HSE06+SOC predicts that electrons as charge carriers in monoclinic CuP₃O₈ [C2/m, No. 12] has a Seebeck coefficient S at T = 300 K and doping concentration 1e+18 cm⁻³ of -440 μV K⁻¹, a Seebeck coefficient S at T = 300 K and doping concentration 1e+19 cm⁻³ of -247 μV K⁻¹, a Seebeck coefficient S at T = 300 K and doping concentration 1e+20 cm⁻³ of -89 μV K⁻¹ and a Seebeck coefficient S at T = 300 K and doping concentration 1e+21 cm⁻³ of -43 μV K⁻¹. HSE06+SOC gives holes in KHgF3 [Pm-3m] a Seebeck coefficient S at T = 300 K and doping concentration 1e+18 cm⁻³ of 675 μV K⁻¹, a Seebeck coefficient S at T = 300 K and doping concentration 1e+19 cm⁻³ of 477 μV K⁻¹, a Seebeck coefficient S at T = 300 K and doping concentration 1e+20 cm⁻³ of 278 μV K⁻¹ and a Seebeck coefficient S at T = 300 K and doping concentration 1e+21 cm⁻³ of 87 μV K⁻¹. HSE06+SOC gives electrons as charge carriers in rhombohedral zirconium(I) bromide (ZrBr) [R-3m, No. 166] a Seebeck coefficient S at T = 300 K and doping concentration 1e+18 cm⁻³ of 44 μV K⁻¹, a Seebeck coefficient S at T = 300 K and doping concentration 1e+19 cm⁻³ of -53 μV K⁻¹, a Seebeck coefficient S at T = 300 K and doping concentration 1e+20 cm⁻³ of -314 μV K⁻¹ and a Seebeck coefficient S at T = 300 K and doping concentration 1e+21 cm⁻³ of -150 μV K⁻¹. HSE06+SOC predicts that electrons as charge carriers in rhombohedral Sr₃MgPtO₆ [R-3c, No. 167] (remark: The electrons are so heavy that they may hop rather than move in bands, which the calculation assumes) has a Seebeck coefficient S at T = 300 K and doping concentration 1e+18 cm⁻³ of -774 μV K⁻¹, a Seebeck coefficient S at T = 300 K and doping concentration 1e+19 cm⁻³ of -576 μV K⁻¹, a Seebeck coefficient S at T = 300 K and doping concentration 1e+20 cm⁻³ of -379 μV K⁻¹ and a Seebeck coefficient S at T = 300 K and doping concentration 1e+21 cm⁻³ of -193 μV K⁻¹. HSE06+SOC gives holes in Zn2P2S6 [C2/m] a Seebeck coefficient S at T = 300 K and doping concentration 1e+18 cm⁻³ of 560 μV K⁻¹, a Seebeck coefficient S at T = 300 K and doping concentration 1e+19 cm⁻³ of 363 μV K⁻¹, a Seebeck coefficient S at T = 300 K and doping concentration 1e+20 cm⁻³ of 180 μV K⁻¹ and a Seebeck coefficient S at T = 300 K and doping concentration 1e+21 cm⁻³ of 51 μV K⁻¹. HSE06+SOC gives holes in BiIrSe [P213] a Seebeck coefficient S at T = 300 K and doping concentration 1e+18 cm⁻³ of 513 μV K⁻¹, a Seebeck coefficient S at T = 300 K and doping concentration 1e+19 cm⁻³ of 316 μV K⁻¹, a Seebeck coefficient S at T = 300 K and doping concentration 1e+20 cm⁻³ of 139 μV K⁻¹ and a Seebeck coefficient S at T = 300 K and doping concentration 1e+21 cm⁻³ of 39 μV K⁻¹. HSE06+SOC gives electrons as charge carriers in monoclinic dicalcium diborate (Ca₂B₂O₅) [P2₁/c, No. 14] a Seebeck coefficient S at T = 300 K and doping concentration 1e+18 cm⁻³ of -409 μV K⁻¹, a Seebeck coefficient S at T = 300 K and doping concentration 1e+19 cm⁻³ of -218 μV K⁻¹ and a Seebeck coefficient S at T = 300 K and doping concentration 1e+20 cm⁻³ of -71 μV K⁻¹. r2SCAN+SOC predicts that electrons as charge carriers in monoclinic Hf₂TeS₆ [C2/m, No. 12] has a Seebeck coefficient S at T = 300 K and doping concentration 1e+18 cm⁻³ of -521 μV K⁻¹, a Seebeck coefficient S at T = 300 K and doping concentration 1e+19 cm⁻³ of -323 μV K⁻¹, a Seebeck coefficient S at T = 300 K and doping concentration 1e+20 cm⁻³ of -129 μV K⁻¹ and a Seebeck coefficient S at T = 300 K and doping concentration 1e+21 cm⁻³ of -42 μV K⁻¹. HSE06+SOC gives holes in orthorhombic BaCaZnP₂ [Cmc2₁, No. 36] a Seebeck coefficient S at T = 300 K and doping concentration 1e+18 cm⁻³ of 478 μV K⁻¹, a Seebeck coefficient S at T = 300 K and doping concentration 1e+19 cm⁻³ of 289 μV K⁻¹, a Seebeck coefficient S at T = 300 K and doping concentration 1e+20 cm⁻³ of 141 μV K⁻¹ and a Seebeck coefficient S at T = 300 K and doping concentration 1e+21 cm⁻³ of 36 μV K⁻¹. HSE06+SOC gives holes in Ag3BiS3 [R3c] a Seebeck coefficient S at T = 300 K and doping concentration 1e+18 cm⁻³ of 403 μV K⁻¹, a Seebeck coefficient S at T = 300 K and doping concentration 1e+19 cm⁻³ of 213 μV K⁻¹ and a Seebeck coefficient S at T = 300 K and doping concentration 1e+20 cm⁻³ of 69 μV K⁻¹. r2SCAN+SOC gives electrons in AgGa5Se4S4 [P-42m] (remark: The undoped crystal's own electrons and holes change the coefficient by 10 μV/K or more up to 10¹⁸ per cm³ at 900 K, and the second set's often at heavier doping and lower temperature too. Those values hang on the gap, and on giving electrons and holes the same relaxation time. r2SCAN usually makes a gap too narrow. HSE06 gives these bands a gap of 1.49 eV) a Seebeck coefficient S at T = 300 K and doping concentration 1e+18 cm⁻³ of -297 μV K⁻¹, a Seebeck coefficient S at T = 300 K and doping concentration 1e+19 cm⁻³ of -124 μV K⁻¹ and a Seebeck coefficient S at T = 300 K and doping concentration 1e+20 cm⁻³ of -54 μV K⁻¹. HSE06+SOC predicts that holes in monoclinic barium orthothiosilicate (Ba₂SiS₄) [P2₁/m, No. 11] has a Seebeck coefficient S at T = 300 K and doping concentration 1e+18 cm⁻³ of 613 μV K⁻¹, a Seebeck coefficient S at T = 300 K and doping concentration 1e+19 cm⁻³ of 416 μV K⁻¹, a Seebeck coefficient S at T = 300 K and doping concentration 1e+20 cm⁻³ of 222 μV K⁻¹ and a Seebeck coefficient S at T = 300 K and doping concentration 1e+21 cm⁻³ of 58 μV K⁻¹. HSE06+SOC predicts that holes in La6MgSn2S14 [P3] has a Seebeck coefficient S at T = 300 K and doping concentration 1e+18 cm⁻³ of 469 μV K⁻¹, a Seebeck coefficient S at T = 300 K and doping concentration 1e+19 cm⁻³ of 275 μV K⁻¹, a Seebeck coefficient S at T = 300 K and doping concentration 1e+20 cm⁻³ of 113 μV K⁻¹ and a Seebeck coefficient S at T = 300 K and doping concentration 1e+21 cm⁻³ of 42 μV K⁻¹. r2SCAN+SOC gives holes in orthorhombic InAlN₂ [Pmc2₁, No. 26] a Seebeck coefficient S at T = 300 K and doping concentration 1e+18 cm⁻³ of 564 μV K⁻¹, a Seebeck coefficient S at T = 300 K and doping concentration 1e+19 cm⁻³ of 367 μV K⁻¹, a Seebeck coefficient S at T = 300 K and doping concentration 1e+20 cm⁻³ of 181 μV K⁻¹ and a Seebeck coefficient S at T = 300 K and doping concentration 1e+21 cm⁻³ of 56 μV K⁻¹. r2SCAN+SOC predicts that electrons as charge carriers in orthorhombic C₆H₁₂Cl₂GeSe₂ [Cmc2₁, No. 36] has a Seebeck coefficient S at T = 300 K and doping concentration 1e+18 cm⁻³ of -619 μV K⁻¹, a Seebeck coefficient S at T = 300 K and doping concentration 1e+19 cm⁻³ of -422 μV K⁻¹, a Seebeck coefficient S at T = 300 K and doping concentration 1e+20 cm⁻³ of -231 μV K⁻¹ and a Seebeck coefficient S at T = 300 K and doping concentration 1e+21 cm⁻³ of -66 μV K⁻¹. r2SCAN+SOC predicts that holes in monoclinic Ba₅B₄O₁₀F₂ [C2/c, No. 15] (remark: The holes are so heavy that they may hop rather than move in bands, which the calculation assumes) has a Seebeck coefficient S at T = 300 K and doping concentration 1e+18 cm⁻³ of 685 μV K⁻¹, a Seebeck coefficient S at T = 300 K and doping concentration 1e+19 cm⁻³ of 487 μV K⁻¹, a Seebeck coefficient S at T = 300 K and doping concentration 1e+20 cm⁻³ of 289 μV K⁻¹ and a Seebeck coefficient S at T = 300 K and doping concentration 1e+21 cm⁻³ of 95 μV K⁻¹.